First-principles data

Crystal & Symmetry & Method & Result \\
\hline
tungsten iron boride (WFeB8) & No. 12 & PET-OMat-S (machine-learned potential) & cell volume V 159.7 Å³; number of formula units Z 2 \\
yttrium ruthenium iodide (Y2RuI2) & No. 164 & r2SCAN+rVV10 & cell volume V 152.7 Å³; number of atoms in the cell 5 \\
magnesium calcium tin sulfide (Mg2CaSn2S5) & No. 139 & PET-MAD-S 1.6 (machine-learned potential) & cell volume V 438.5 Å³; number of atoms in the cell 20 \\
gold iridium sulfide (AuIrS2) & No. 166 & DFT (r2SCAN) & cell volume V (hexagonal axes, Z = 3) 230.6 Å³ \\
tantalum rhenium boride (Ta2Re4B3) & No. 46 & r2SCAN+rVV10 & cell volume V 434.2 Å³; number of atoms in the cell 36 \\
strontium calcium tin sulfide (Sr3Ca3SnS8) & No. 166 & rev-vdW-DF2 & cell volume V (hexagonal axes) 1191 Å³; number of atoms in the cell 45; volume per atom 26.46 Å³ \\
Rb2SF6 & No. 7 & DFT (r2SCAN) & cell volume V 333.9 Å³; number of atoms in the cell 18 \\
cadmium magnesium selenide (CdMg3Se4) & No. 166 & r2SCAN+rVV10+SOC & cell volume V (hexagonal axes) 502.0 Å³; number of atoms in the cell 24; volume per atom 20.91 Å³ \\
TaCoGe & P-43m & MACE-MPA-0 (machine-learned potential) & cell volume V (12 atoms) 193.4 Å³; volume per atom 16.12 Å³ \\
Cs2RbBi3Te2SSe3 & No. 1 & DFT (r2SCAN) & cell volume V 425.5 Å³; number of atoms in the cell 12; volume per atom 35.46 Å³ \\
intermetallic TaPd2 & No. 71 & DFT (r2SCAN) & cell volume V 93.24 Å³; number of atoms in the cell 6 \\
Zn6S4SeTe & No. 156 & SevenNet-0 (machine-learned potential) & cell volume V (Z = 1) 266.8 Å³; volume per atom 22.24 Å³ \\